According to r²SCAN, Rb₃Mn₂O₈ (R-3m) has a density of 3.68 g/cm³, an energy above competing phases of -20 meV/atom, a cohesive energy of 4.15 eV/atom and a states at Fermi level of 0.51 per eV per atom.
Measurements on PtI2 (P21/c) find a density of 7.65 g/cm³. Measurements on PtI2 (phase not stated) find a cohesive energy of 2.87 eV per atom (heats of formation). According to r²SCAN+rVV10, PtI2 (R-3) has a density of 7.45 g/cm³ and a cohesive energy of 3.07 eV/atom.
At the r²SCAN level, K₃Au₃Sb₂ (R-3m) shows a density of 6.46 g/cm³, an energy above competing phases of -29 meV/atom and a cohesive energy of 2.79 eV/atom.
According to r²SCAN, EuNbF₆ (P-1) has a density of 5.69 g/cm³, an energy above competing phases of 72 meV/atom and a cohesive energy of 5.31 eV/atom.
At the PBE level, Rb₂LiGaF₆ (Fm-3m) shows a density of 4.15 g/cm³, an energy above competing phases of 15 meV/atom and a cohesive energy of 4.08 eV/atom.
At the r²SCAN level, NdMnNi₃B (P6/mmm) shows a density of 7.96 g/cm³ and a states at Fermi level of 0.476 per eV per atom.
As measured, Bi2Fe4O9 (Pbam) has a density of 6.51 g/cm³ (orthorhombic, ceramic). According to r²SCAN+U, Bi2Fe4O9 (Pbam) has a density of 6.36 g/cm³.
At the PBE level, K₂CrS₂ (Immm) shows a density of 2.52 g/cm³ and a cohesive energy of 3.28 eV/atom.